DFT results

crystal	symmetry	system	method	remark	ΔE relative to the P4/mmm configuration [meV atom⁻¹]
Ir3CuAl4	I4/mmm	I4/mmm order with 50% unlike pairs	HSEsol	doubtful: it includes the strain energy of another functional's geometry	4.562